DFT results

formula, space group, functional, result
Sc6SiBi2, P-62m, DFT (r2SCAN), interband imaginary permittivity ε″ at 0.5 eV 35; interband imaginary permittivity ε″ at 0.75 eV 24; interband imaginary permittivity ε″ at 1 eV 19; interband imaginary permittivity ε″ at 1.25 eV 16; interband imaginary permittivity ε″ at 1.5 eV 17; interband imaginary permittivity ε″ at 2 eV 14
CaMgPd, P-62m, DFT (r2SCAN), interband imaginary permittivity ε″ at 0.5 eV 83; interband imaginary permittivity ε″ at 0.75 eV 50; interband imaginary permittivity ε″ at 1 eV 49; interband imaginary permittivity ε″ at 1.25 eV 36; interband imaginary permittivity ε″ at 1.5 eV 17; interband imaginary permittivity ε″ at 2 eV 7.3
Pd3Pt2Bi2, C2/m, DFT (r2SCAN), interband imaginary permittivity ε″ at 0.5 eV 106; interband imaginary permittivity ε″ at 0.75 eV 51; interband imaginary permittivity ε″ at 1 eV 40; interband imaginary permittivity ε″ at 1.25 eV 34; interband imaginary permittivity ε″ at 1.5 eV 29; interband imaginary permittivity ε″ at 2 eV 21
YPt3Si, I4mm, DFT (r2SCAN), interband imaginary permittivity ε″ at 3 eV 12; interband imaginary permittivity ε″ at 5 eV 6.4
Sc4Pd2In5, P2/m, DFT (r2SCAN), interband imaginary permittivity ε″ at 0.5 eV 75; interband imaginary permittivity ε″ at 0.75 eV 50; interband imaginary permittivity ε″ at 1 eV 39; interband imaginary permittivity ε″ at 1.25 eV 32; interband imaginary permittivity ε″ at 1.5 eV 26; interband imaginary permittivity ε″ at 2 eV 17
MnB, I41/amd, DFT (r2SCAN), interband imaginary permittivity ε″ at 3 eV 13; interband imaginary permittivity ε″ at 5 eV 9.9
Pd3Ge4, R-3m, DFT (r2SCAN), interband imaginary permittivity ε″ at 3 eV 12; interband imaginary permittivity ε″ at 5 eV 7.7
Ti4AlC2Sb, P-6m2, DFT (r2SCAN), interband imaginary permittivity ε″ at 3 eV 13; interband imaginary permittivity ε″ at 5 eV 11
Y3ZrBi5, P63/mcm, r²SCAN+rVV10, interband imaginary permittivity ε″ at 3 eV 15; interband imaginary permittivity ε″ at 5 eV 9.5
Y2AlSi2, Immm, DFT (r2SCAN), interband imaginary permittivity ε″ at 0.5 eV 24; interband imaginary permittivity ε″ at 0.75 eV 18; interband imaginary permittivity ε″ at 1 eV 17; interband imaginary permittivity ε″ at 1.25 eV 18; interband imaginary permittivity ε″ at 1.5 eV 22; interband imaginary permittivity ε″ at 2 eV 20
HfZr2Si2, P4/mbm, DFT (r2SCAN), interband imaginary permittivity ε″ at 3 eV 13; interband imaginary permittivity ε″ at 5 eV 12
Hf2GeN, P63/mmc, DFT (r2SCAN), interband imaginary permittivity ε″ at 3 eV 14; interband imaginary permittivity ε″ at 5 eV 6.8
Sc3Ni8In, R3m, DFT (r2SCAN), interband imaginary permittivity ε″ at 3 eV 12; interband imaginary permittivity ε″ at 5 eV 7.9
Mg2Cu2Si, C2/c, DFT (r2SCAN), interband imaginary permittivity ε″ at 3 eV 15; interband imaginary permittivity ε″ at 5 eV 4.7
Hf6RhTe2, P-62m, DFT (r2SCAN), interband imaginary permittivity ε″ at 0.5 eV 32; interband imaginary permittivity ε″ at 0.75 eV 46; interband imaginary permittivity ε″ at 1 eV 29; interband imaginary permittivity ε″ at 1.25 eV 28; interband imaginary permittivity ε″ at 1.5 eV 37; interband imaginary permittivity ε″ at 2 eV 20
Y2NiZnC, P4/mmm, DFT (r2SCAN), interband imaginary permittivity ε″ at 0.5 eV 83; interband imaginary permittivity ε″ at 0.75 eV 31; interband imaginary permittivity ε″ at 1 eV 14; interband imaginary permittivity ε″ at 1.25 eV 11; interband imaginary permittivity ε″ at 1.5 eV 12; interband imaginary permittivity ε″ at 2 eV 15
Y2Ni3AlGe4, P-4m2, DFT (r2SCAN), interband imaginary permittivity ε″ at 0.5 eV 56; interband imaginary permittivity ε″ at 0.75 eV 28; interband imaginary permittivity ε″ at 1 eV 21; interband imaginary permittivity ε″ at 1.25 eV 14; interband imaginary permittivity ε″ at 1.5 eV 16; interband imaginary permittivity ε″ at 2 eV 17
ZrCuIn, F-43m, DFT (r2SCAN), interband imaginary permittivity ε″ at 0.5 eV 23; interband imaginary permittivity ε″ at 0.75 eV 22; interband imaginary permittivity ε″ at 1 eV 22; interband imaginary permittivity ε″ at 1.25 eV 28; interband imaginary permittivity ε″ at 1.5 eV 22; interband imaginary permittivity ε″ at 2 eV 18
V3SiC, Pnma, DFT (r2SCAN), interband imaginary permittivity ε″ at 0.5 eV 83; interband imaginary permittivity ε″ at 0.75 eV 45; interband imaginary permittivity ε″ at 1 eV 37; interband imaginary permittivity ε″ at 1.25 eV 33; interband imaginary permittivity ε″ at 1.5 eV 30; interband imaginary permittivity ε″ at 2 eV 23
Sc3Ir4Ga, Pmmm, DFT (r2SCAN), interband imaginary permittivity ε″ at 3 eV 11; interband imaginary permittivity ε″ at 5 eV 17
ScMg2Au8, C2/m, DFT (r2SCAN), interband imaginary permittivity ε″ at 0.5 eV 70; interband imaginary permittivity ε″ at 0.75 eV 44; interband imaginary permittivity ε″ at 1 eV 46; interband imaginary permittivity ε″ at 1.25 eV 45; interband imaginary permittivity ε″ at 1.5 eV 34; interband imaginary permittivity ε″ at 2 eV 19
Ba10As4O3, I4/mmm, r²SCAN+rVV10, interband imaginary permittivity ε″ at 3 eV 8.9; interband imaginary permittivity ε″ at 5 eV 4.6
SrPd4Si4, I4/m, DFT (r2SCAN), interband imaginary permittivity ε″ at 3 eV 18; interband imaginary permittivity ε″ at 5 eV 6.7
BaPdTlPb, Cmc21, DFT (r2SCAN), interband imaginary permittivity ε″ at 3 eV 13; interband imaginary permittivity ε″ at 5 eV 5.5